First-principles data

Q: What does r2SCAN + spin-orbit coupling give for BaHfSeS2 [P4/mmm]?
A: The spin-splitting parameter α of the conduction band is 0.00 eV Å.